DFT results

[DFT-HSE06] AgGe2Sr2 (C2/m): calculated band gap Eg = 0.0 eV
[DFT-HSE06] Ba(SeH)I (C2/m): calculated band gap Eg = 4.3 eV
[DFT-HSE06] O6Pt3Tc (Cmmm), (010) in-plane biaxial strain of -1.5%: calculated band gap Eg = 0.0 eV
[DFT-HSE06] AlRbS2 (Ama2): calculated band gap Eg = 4.2 eV